Calculated properties

r²SCAN gives FeCoAl12 (space group #38) a distance to the convex hull of 31 meV atom⁻¹, an atomization energy per atom of 3.90 eV atom⁻¹, a DOS at EF of 0.33 per eV per atom, a bare linear specific-heat coefficient γb of 10.8 mJ/(mol K²) and a crystallographic density Dx of 3.55 g/cm³. r²SCAN gives Pd3Bi in which Au and In respectively replace 12 of 24 Pd and 4 of 8 Bi atoms a relative formation volume of -10.2 %, a formation energy of -0.245 eV/atom and an E_hull (compound itself excluded from the hull) of 0.048 eV/atom.